Simulation summary

r²SCAN+rVV10 gives P-3m1 Ta2C(01-11) on Pnma NaMgF3(001) a shortest distance across of 2.10 Å and an interface dipole of 0.99 eV.

revPBE gives LaCuOTe [P4/nmm] a volume of 21.2 Å³/atom.

r²SCAN+rVV10 shifted to the HSE06 gap predicts that Sr6P2NBr3 [C2/m] has a refractive index at long wavelengths of 2.22, an electronic permittivity of 4.93, a refractive index at 589 nm of 2.43, a birefringence at long wavelengths of 0.024, a birefringence at 589 nm of 0.071 and an onset of direct absorption at 1 per μm of 2.52 eV.

r2SCAN predicts that scheelite-type NaReO4 has a mean phonon frequency (Na) of 138 cm-1, a mean phonon frequency (Re) of 192 cm-1 and a mean phonon frequency (O) of 469 cm-1.